First-principles data

ferrous fluoride (FeF2) (C2/m)
functional: r²SCAN+U
convex hull distance ΔE_hull: 39 meV/atom
D_calc: 4.08 g cm⁻³
measured: FeF2 (rutile, P42/mnm): density 4.28 g/cm³

ZrGeSeS3 (Cmc21)
functional: r²SCAN+rVV10
convex hull distance ΔE_hull: 76 meV/atom
E_coh: 4.66 eV per atom
D_calc: 4.18 g cm⁻³

Li2CuHgF6 (P21/c)
functional: r2SCAN
convex hull distance ΔE_hull: 49 meV/atom
E_coh: 3.54 eV per atom
D_calc: 5.65 g cm⁻³
ΔE_f with SOC: -2.251 eV per atom

RbInSnCl6 (P312)
functional: r²SCAN+rVV10
convex hull distance ΔE_hull: 50 meV/atom
E_coh: 3.20 eV per atom
D_calc: 3.02 g cm⁻³
ΔE_f with SOC: -1.548 eV per atom

aluminum orthovanadate (AlVO4) (C2221)
functional: r2SCAN
convex hull distance ΔE_hull: 40 meV/atom
E_coh: 6.09 eV per atom
D_calc: 1.89 g cm⁻³

CaCo2O4 (Pnma)
functional: r2SCAN
convex hull distance ΔE_hull: 34 meV/atom
E_coh: 5.18 eV per atom
D_calc: 5.66 g cm⁻³

BaGdSi4N7 (P63mc)
functional: r2SCAN
convex hull distance ΔE_hull: 10 meV/atom
E_coh: 5.91 eV per atom
D_calc: 5.27 g cm⁻³

CuSnSbSe3 (P21/m)
functional: r²SCAN+rVV10
convex hull distance ΔE_hull: 76 meV/atom
E_coh: 3.34 eV per atom
D_calc: 6.12 g cm⁻³
ΔE_f with SOC: -0.251 eV per atom

AgGaGe2Se6 (Cc)
functional: r²SCAN+rVV10
convex hull distance ΔE_hull: 18 meV/atom
E_coh: 3.43 eV per atom
D_calc: 5.02 g cm⁻³
measured: AgGaGe2Se6 (orthorhombic, Fdd2): density 4.959 g/cm³ (calculated from X-ray cell)

NiNpF6 (Fm-3m)
functional: r²SCAN+U
convex hull distance ΔE_hull: 53 meV/atom
D_calc: 4.71 g cm⁻³

AlCrO3 (R-3)
functional: r²SCAN+U
convex hull distance ΔE_hull: 12 meV/atom
D_calc: 4.62 g cm⁻³

RbNaSn2Br6 (R3)
functional: r²SCAN+rVV10
convex hull distance ΔE_hull: 64 meV/atom
E_coh: 3.00 eV per atom
D_calc: 3.87 g cm⁻³
ΔE_f with SOC: -1.217 eV per atom

Na3Sr3BiSb2 (P-62m)
functional: r²SCAN+rVV10
convex hull distance ΔE_hull: 0.0 meV/atom
E_coh: 2.92 eV per atom
D_calc: 4.54 g cm⁻³
ΔE_f with SOC: -0.987 eV per atom

Zn3Ga2(SeO3)6 (P21/c)
functional: r2SCAN
convex hull distance ΔE_hull: 0.0 meV/atom
E_coh: 3.86 eV per atom
D_calc: 4.67 g cm⁻³

lead(IV) oxide (PbO2) (I41/amd)
functional: r2SCAN
convex hull distance ΔE_hull: 76 meV/atom
E_coh: 3.72 eV per atom
D_calc: 8.27 g cm⁻³
ΔE_f with SOC: -0.803 eV per atom
measured: PbO2 (P42/mnm): cohesive energy 970.7 kJ/mol (298 K); PbO2 (β, P42/mnm): density 9.375 g/cm³ (single crystal); PbO2 (β, tetragonal, P42/mnm): formation enthalpy -0.9556 eV/atom (298 K)

C22H16F6N4O8S2U (P-1)
functional: r²SCAN+rVV10
convex hull distance ΔE_hull: 299 meV/atom
E_coh: 5.13 eV per atom
D_calc: 2.34 g cm⁻³
ΔE_f with SOC: -0.615 eV per atom

K2LiGeBr5 (Cmc21)
functional: r²SCAN+rVV10
convex hull distance ΔE_hull: 20 meV/atom
E_coh: 3.12 eV per atom
D_calc: 3.50 g cm⁻³

La2NiGaO6 (P21/c)
functional: r²SCAN+U
convex hull distance ΔE_hull: 27 meV/atom
D_calc: 7.14 g cm⁻³

RbPuSnBr6 (P312)
functional: r²SCAN+U
convex hull distance ΔE_hull: 16 meV/atom
D_calc: 4.16 g cm⁻³

KNb3O6(SeO3)2 (Pbcm)
functional: r2SCAN
convex hull distance ΔE_hull: 0.0 meV/atom
E_coh: 5.49 eV per atom
D_calc: 4.32 g cm⁻³

CsLi2TcBr8 (P-1)
functional: r²SCAN+rVV10
convex hull distance ΔE_hull: 80 meV/atom
E_coh: 3.02 eV per atom
D_calc: 4.17 g cm⁻³

BiMgF5 (P21/c)
functional: r2SCAN
convex hull distance ΔE_hull: 69 meV/atom
E_coh: 4.27 eV per atom
D_calc: 5.56 g cm⁻³
ΔE_f with SOC: -2.984 eV per atom

SrCu2F8 (I-4)
functional: r2SCAN
convex hull distance ΔE_hull: 50 meV/atom
E_coh: 3.83 eV per atom
D_calc: 4.27 g cm⁻³

RbYPo2 (R-3m)
functional: r²SCAN+rVV10
convex hull distance ΔE_hull: 0.0 meV/atom
E_coh: 3.90 eV per atom
D_calc: 6.26 g cm⁻³
ΔE_f with SOC: -1.278 eV per atom